First-principles data

formula & space group & case & functional & remark & result \\
\hline
RbSn4S8 & C2/m & - & r²SCAN+rVV10 & - & volume-normalized absorption cross section of a small nanosphere in water (400–700 nm) 0.88 μm²/μm³; volume-normalized absorption cross section of a small nanosphere in water (700–1350 nm) 4.6 μm²/μm³ \\
double perovskite NaLa$_2$TaO$_6$ & - & - & DFT-r2SCAN & - & mass density 6.91 g/cc; signed distance to the hull of all other phases (positive above) -5 meV atom⁻¹; E$_{coh}$ 6.75 eV per atom \\
BaPbW$_2$O$_6$ & Fm$\bar{3}$m, No. 225 & - & DFT-r2SCAN & - & D(E) averaged from about 0.4 eV below to about 0.4 eV above E$_F$ 0.371 states/eV per atom; highest zone-center phonon frequency of the computed cell 656.2 cm-1 \\
Li$_3$NbO$_4$ (lithium orthoniobate) & P2/c, No. 13 & $\mathrm{N_{O}}$, site 4g at 0.27 0.39 0.5, in the growth that favours it most & r²SCAN with HSE06 band edges & further charges may be stable & defect formation energy of the 0 charge state for E$_F$ at the valence band edge 2.58 eV; defect formation energy of the -1 charge state for E$_F$ at the valence band edge 4.45 eV \\
Pt$_2$NiAg & P4/mmm, No. 123 & - & MACE-MPA-0 (machine-learned potential) & - & heat of formation -0.02 eV per atom \\
YTi & Pbcm, No. 57 & - & DFT-r2SCAN & - & net magnetic moment μ 0.00 Bohr magnetons per atom \\
AgAl$_4$ & Immm, No. 71 & - & DFT-r2SCAN & - & silver 4d density of states at the Fermi energy per eV per silver atom 0.075; aluminum 3p density of states at the Fermi energy per eV per aluminum atom 0.25 \\
CsLuZnTe$_2$Se & Cmcm, No. 63 & - & r²SCAN+rVV10 & - & centroid of the occupied Se 4p PDOS (E$_{VBM}$ = 0) -2.76 eV \\
HfTaCo & Fmmm & - & DFT-r2SCAN & - & bulk modulus B 186 GPa \\
NaAgPtBr$_6$ & P312, No. 149 & - & r²SCAN+rVV10 & - & electron effective mass m* 1.39 m0 \\
Rb$_2$SeOF$_4$ & Cmcm, No. 63 & - & DFT-r2SCAN & - & energy above the hull (EAH) 0.0 meV atom⁻¹; E$_{coh}$ 3.58 eV per atom; mass density 3.92 g/cc \\
SrLaFeVO$_6$ & P1, No. 1 & - & r²SCAN+U & - & theoretical minimum direct band gap 1.02 eV \\
BaZn$_2$Sb$_2$ & - & slab cut parallel to the (100) plane, about 13 Å thick (on the ordered crystal's own axes), with Hg for the outermost Zn & DFT-HSE06 & - & theoretical band gap 0.00 eV \\
Au$_2$CdSiS$_3$Te & Cm, No. 8 & - & DFT-r2SCAN & - & cell volume per atom 24.2 Å^3/atom \\
Ca$_2$Pd$_4$ZnSn$_3$ & P$\bar{4}$m2, No. 115 & - & DFT-r2SCAN & - & per-atom electron population of the occupied Pd(4d) states 9.4; occupied Pd 4d band center relative to the Fermi level -3.34 eV; per-atom electron population of the occupied Zn(3d) states 10; occupied Zn 3d band center relative to the Fermi level -7.36 eV; per-atom electron population of the occupied Sn(5s) states 1.5; occupied Sn 5s band center relative to the Fermi level -7.70 eV \\
Ta$_3$V$_7$FeAl & P3m1, No. 156 & - & DFT-PBEsol & - & cell volume per atom 14.1 Å^3/atom \\
AgAl$_2$ & P$\bar{3}$m1, No. 164 & - & DFT-r2SCAN & - & reflectance at a wavelength of 450 nm 79 %; reflectance at a wavelength of 550 nm 75 %; reflectance at a wavelength of 633 nm 80 %; reflectance at a wavelength of 650 nm 80 % \\
Rh$_{18}$Zn$_{11}$B$_8$ & P4/mbm, No. 127 & - & DFT-r2SCAN & - & CIELAB lightness L* 76; CIELAB a* 1; CIE 1976 b* coordinate 3; chroma in the CIE L*a*b* colour space 3 \\
VPd5 & Cmmm & - & DFT-r2SCAN & - & net magnetic moment μ 0.00 Bohr magnetons per atom \\
Rb2MnH6 & Fm-3m & - & DFT-r2SCAN & - & heat of formation -0.21 eV per atom \\
TaNi3 on AlGaN2(0001) & - & - & DFT-r2SCAN & - & interface energy E$_{int}$ 2.68 J/m2 \\
LiYI3 & P21/m & - & r²SCAN+rVV10 & - & net magnetic moment μ 0.00 Bohr magnetons per atom \\
CuAgGa$_4$ (100) surface & P4/mmm, No. 123 & terminated by a half layer of AgGa$_2$, with CuGa$_2$ beneath & DFT-r2SCAN & - & surface energy per unit area 0.91 J/m2 \\
LiHgPO4 & P-42_1m & - & DFT-r2SCAN & - & maximum longitudinal piezoelectric modulus e 0.19 C/m2; longitudinal piezoelectric d constant maximised over direction 2.9 pC/N; largest piezoelectric shear constant d 6.6 pC/N; hydrostatic charge coefficient d$_h$ (absolute value) 0.0 pC/N; longitudinal piezoelectric g constant maximised over direction 40.1 mV m/N; (k_t²)_max 0.3 % \\